Calculated properties

## Ag2CuF5 in Pbam, no. 55
DFT (r2SCAN) results
energy above the convex hull: 31 meV atom⁻¹
cohesive energy (E_coh): 3.22 eV/atom
DOS(EF): 0.51 per eV per atom
unenhanced Sommerfeld coefficient γ: 9.52 mJ/(mol K²)
volumetric mass density: 6.34 g/cm^3

## Ti4AsTe5 in C2/m
DFT (r2SCAN) results
energy above the convex hull: 71 meV atom⁻¹
cohesive energy (E_coh): 4.12 eV/atom
DOS(EF): 0.45 per eV per atom
unenhanced Sommerfeld coefficient γ: 10.6 mJ/(mol K²)
volumetric mass density: 6.16 g/cm^3
formation energy with SOC: -0.823 eV/atom

## Y2MgPt4Zn3 in P-4m2
DFT (r2SCAN) results
energy above the convex hull: 73 meV atom⁻¹
cohesive energy (E_coh): 4.58 eV/atom
DOS(EF): 0.43 per eV per atom
unenhanced Sommerfeld coefficient γ: 10.2 mJ/(mol K²)
volumetric mass density: 10.67 g/cm^3
formation energy with SOC: -0.852 eV/atom

## Hf2FeCoPt2Al2 in P-4m2, no. 115
DFT (r2SCAN) results
energy above the convex hull: 95 meV atom⁻¹
cohesive energy (E_coh): 5.88 eV/atom
DOS(EF): 0.30 per eV per atom
unenhanced Sommerfeld coefficient γ: 5.68 mJ/(mol K²)
volumetric mass density: 12.41 g/cm^3
formation energy with SOC: -0.800 eV/atom

## Ca4ZnIn2 in R-3m, no. 166
DFT (r2SCAN) results
energy above the convex hull: 79 meV atom⁻¹
cohesive energy (E_coh): 2.46 eV/atom
DOS(EF): 0.78 per eV per atom
unenhanced Sommerfeld coefficient γ: 12.88 mJ/(mol K²)
volumetric mass density: 3.48 g/cm^3

## Y8Sn3Te4Se in R-3m, no. 166
r2SCAN+rVV10 results
energy above the convex hull: 7 meV atom⁻¹
cohesive energy (E_coh): 5.06 eV/atom
DOS(EF): 0.25 per eV per atom
unenhanced Sommerfeld coefficient γ: 9.6 mJ/(mol K²)
volumetric mass density: 5.94 g/cm^3
formation energy with SOC: -1.438 eV/atom

## La11V4O26 in P-1, no. 2
DFT (r2SCAN) results
energy above the convex hull: 0.0 meV atom⁻¹
cohesive energy (E_coh): 6.77 eV/atom
DOS(EF): 0.22 per eV per atom
unenhanced Sommerfeld coefficient γ: 21.7 mJ/(mol K²)
volumetric mass density: 5.43 g/cm^3

## Pt2SbS6 in C2/m, no. 12
r2SCAN+rVV10 results
energy above the convex hull: 50 meV atom⁻¹
cohesive energy (E_coh): 4.06 eV/atom
DOS(EF): 0.29 per eV per atom
unenhanced Sommerfeld coefficient γ: 6.03 mJ/(mol K²)
volumetric mass density: 6.26 g/cm^3
formation energy with SOC: -0.335 eV/atom

## PdSc6Se3S2 in C2/m, no. 12
DFT (r2SCAN) results
energy above the convex hull: 75 meV atom⁻¹
cohesive energy (E_coh): 5.21 eV/atom
DOS(EF): 0.50 per eV per atom
unenhanced Sommerfeld coefficient γ: 14.2 mJ/(mol K²)
volumetric mass density: 4.81 g/cm^3

## RuGe2 in C2/m
DFT (r2SCAN) results
energy above the convex hull: 46 meV atom⁻¹
cohesive energy (E_coh): 4.91 eV/atom
DOS(EF): 0.16 per eV per atom
unenhanced Sommerfeld coefficient γ: 1.14 mJ/(mol K²)
volumetric mass density: 8.76 g/cm^3

## Sr2Pd6ZnAs in C2/m, no. 12
DFT (r2SCAN) results
energy above the convex hull: 101 meV atom⁻¹
cohesive energy (E_coh): 3.85 eV/atom
DOS(EF): 0.32 per eV per atom
unenhanced Sommerfeld coefficient γ: 7.5 mJ/(mol K²)
volumetric mass density: 7.62 g/cm^3

## PtCu2Zn in I-4m2
DFT (r2SCAN) results
energy above the convex hull: 25 meV atom⁻¹
cohesive energy (E_coh): 4.04 eV/atom
DOS(EF): 0.25 per eV per atom
unenhanced Sommerfeld coefficient γ: 2.36 mJ/(mol K²)
volumetric mass density: 12.45 g/cm^3
formation energy with SOC: -0.293 eV/atom

## BaNi3Cu2 in P6/mmm
DFT (r2SCAN) results
energy above the convex hull: 93 meV atom⁻¹
cohesive energy (E_coh): 3.89 eV/atom
DOS(EF): 0.74 per eV per atom
unenhanced Sommerfeld coefficient γ: 10.50 mJ/(mol K²)
volumetric mass density: 7.96 g/cm^3

## ScZr6Zn in Amm2, no. 38
DFT (r2SCAN) results
energy above the convex hull: 121 meV atom⁻¹
cohesive energy (E_coh): 4.94 eV/atom
DOS(EF): 1.28 per eV per atom
unenhanced Sommerfeld coefficient γ: 24.08 mJ/(mol K²)
volumetric mass density: 6.11 g/cm^3

## MnPt5P in P4/mmm, no. 123
DFT (r2SCAN) results
energy above the convex hull: 0.0 meV atom⁻¹
cohesive energy (E_coh): 5.55 eV/atom
DOS(EF): 0.40 per eV per atom
unenhanced Sommerfeld coefficient γ: 6.58 mJ/(mol K²)
volumetric mass density: 16.63 g/cm^3
formation energy with SOC: -0.508 eV/atom

## BaRhIn in P213
DFT (r2SCAN) results
energy above the convex hull: 33 meV atom⁻¹
cohesive energy (E_coh): 3.77 eV/atom
DOS(EF): 0.54 per eV per atom
unenhanced Sommerfeld coefficient γ: 3.84 mJ/(mol K²)
volumetric mass density: 6.56 g/cm^3

## Ag13Al5 in Pm, no. 6
DFT (r2SCAN) results
energy above the convex hull: 14 meV atom⁻¹
cohesive energy (E_coh): 3.12 eV/atom
DOS(EF): 0.22 per eV per atom
unenhanced Sommerfeld coefficient γ: 9.2 mJ/(mol K²)
volumetric mass density: 8.54 g/cm^3

## ErPdAs in Pnma, no. 62
DFT (r2SCAN) results
energy above the convex hull: 3 meV atom⁻¹
DOS(EF): 0.015 per eV per atom
unenhanced Sommerfeld coefficient γ: 0.09 mJ/(mol K²)
volumetric mass density: 10.31 g/cm^3

## Sc4RhZn3 in P4/mmm, no. 123
DFT (r2SCAN) results
energy above the convex hull: 8 meV atom⁻¹
cohesive energy (E_coh): 3.81 eV/atom
DOS(EF): 0.68 per eV per atom
unenhanced Sommerfeld coefficient γ: 12.88 mJ/(mol K²)
volumetric mass density: 5.53 g/cm^3

## La2Au3ZnIn4 in P-4m2, no. 115
DFT (r2SCAN) results
energy above the convex hull: 22 meV atom⁻¹
cohesive energy (E_coh): 3.56 eV/atom
DOS(EF): 0.45 per eV per atom
unenhanced Sommerfeld coefficient γ: 10.6 mJ/(mol K²)
volumetric mass density: 9.69 g/cm^3
formation energy with SOC: -0.661 eV/atom

## ScNi2P2 in I4/mmm, no. 139
DFT (r2SCAN) results
energy above the convex hull: 6 meV atom⁻¹
cohesive energy (E_coh): 5.03 eV/atom
DOS(EF): 0.27 per eV per atom
unenhanced Sommerfeld coefficient γ: 3.25 mJ/(mol K²)
volumetric mass density: 5.77 g/cm^3

## Ba2Pd6BiTe in C2/m, no. 12
r2SCAN+rVV10 results
energy above the convex hull: 138 meV atom⁻¹
cohesive energy (E_coh): 4.22 eV/atom
DOS(EF): 0.36 per eV per atom
unenhanced Sommerfeld coefficient γ: 8.6 mJ/(mol K²)
volumetric mass density: 8.63 g/cm^3
formation energy with SOC: -0.581 eV/atom

## Ta3CrAl2C in Fd-3m, no. 227
DFT (r2SCAN) results
energy above the convex hull: 0.0 meV atom⁻¹
cohesive energy (E_coh): 6.53 eV/atom
DOS(EF): 0.29 per eV per atom
unenhanced Sommerfeld coefficient γ: 4.83 mJ/(mol K²)
volumetric mass density: 11.01 g/cm^3
formation energy with SOC: -0.511 eV/atom

## K4Ce3HfS8 in R-3m, no. 166
r2SCAN+rVV10 results
energy above the convex hull: 43 meV atom⁻¹
cohesive energy (E_coh): 5.00 eV/atom
DOS(EF): 0.43 per eV per atom
unenhanced Sommerfeld coefficient γ: 16.3 mJ/(mol K²)
volumetric mass density: 3.99 g/cm^3